Task: estimate the r2SCAN+U result for BaYb2CuO5 [Pnma].
Answer: mass density 8.73 g/cc